compound  space group  experiment  functional  remark  result
B3 AlSb  -  density 4.26 g/cm³ (cubic, 298 K), cohesive energy 160 kcal/mol  r2SCAN+rVV10  -  volumetric mass density 4.23 g cm⁻³; cohesive energy per atom 3.51 eV per atom
GaTiV2N2  P63/mmc  -  r2SCAN  -  volumetric mass density 6.23 g cm⁻³; energy relative to competing phases 37 meV atom⁻¹; cohesive energy per atom 5.62 eV per atom; electronic DOS g(EF) 0.40 per eV per atom
BaB₆  Pm-3m  density 4.25 g/cm³ (X-ray density)  r2SCAN  -  volumetric mass density 4.32 g cm⁻³; energy relative to competing phases -503 meV atom⁻¹; cohesive energy per atom 6.10 eV per atom
RhScNiO₅  Cc  -  r2SCAN+U  -  volumetric mass density 5.42 g cm⁻³
MgSc₃Si  Cmcm  -  r2SCAN  -  volumetric mass density 2.83 g cm⁻³; energy relative to competing phases 155 meV atom⁻¹; cohesive energy per atom 3.99 eV per atom; electronic DOS g(EF) 0.80 per eV per atom
CaIrO3  Cmcm  -  r2SCAN  -  volumetric mass density 8.24 g cm⁻³; energy relative to competing phases -2 meV atom⁻¹; cohesive energy per atom 5.45 eV per atom; electronic DOS g(EF) 0.24 per eV per atom
CuInPd  P21/m  -  PBEsol  -  volumetric mass density 10.31 g cm⁻³; average nearest-neighbor distance 2.665 angstrom; lattice parameter along the a axis 3.671 angstrom; unit-cell parameter b 4.056 angstrom; cell parameter along the c axis 6.421 angstrom; lattice parameter β (conventional cell) 106.5 °
glassy Zr₀.₅₁Bi₀.₃Ti₀.₁₉O₁.₈₅  -  -  r2SCAN+rVV10  a learned potential made the glass  specific mass 6.29 g cm⁻³
glassy B₀.₅₃Si₀.₄₇O₁.₇₃  -  -  r2SCAN+rVV10  a learned potential made the glass  gravimetric density 2.037 g cm⁻³; elastic modulus 37.220 GPa; average coordination number of the cations 3.464; mean bond length 1.503 angstrom; energy of formation from the elements -2.747 eV per atom
Hg3TeSe2  Cc  -  r2SCAN+rVV10  -  volumetric mass density 7.97 g cm⁻³; energy relative to competing phases 21 meV atom⁻¹; cohesive energy per atom 1.89 eV per atom; electronic DOS g(EF) 0.01 per eV per atom
cubic SnCsCl₃  Pm-3m  SnCsCl3 (monoclinic, P21/c): density 3.45 g/cm³ (single crystal, directly measured density)  r2SCAN+rVV10  -  volumetric mass density 3.53 g cm⁻³; energy relative to competing phases 27 meV atom⁻¹; cohesive energy per atom 3.33 eV per atom
Er2MgNi2  R-3  -  r2SCAN  -  volumetric mass density 8.08 g cm⁻³; electronic DOS g(EF) 0.571 per eV per atom
non-crystalline Zr₀.₅₁La₀.₂Ta₀.₁₉Cu₀.₁  -  -  r2SCAN  a learned potential made the glass; the alloy has partly unmixed  specific mass 8.00 g cm⁻³
Ga₃ZnCu₃  R-3m  -  r2SCAN  -  volumetric mass density 7.62 g cm⁻³; energy relative to competing phases 45 meV atom⁻¹; cohesive energy per atom 3.17 eV per atom; electronic DOS g(EF) 0.25 per eV per atom
amorphous As13Sb10Te53Se24  -  -  r2SCAN+rVV10  a learned potential made the glass  gravimetric density 5.412 g cm⁻³; elastic modulus 18.2 GPa; average number of nearest neighbors per atom 2.40; mean bond length 2.704 angstrom; energy of formation from the elements 0.0350 eV per atom
CrGaGeS₅  P1  -  r2SCAN+rVV10  -  volumetric mass density 3.55 g cm⁻³; energy relative to competing phases 15 meV atom⁻¹; cohesive energy per atom 4.01 eV per atom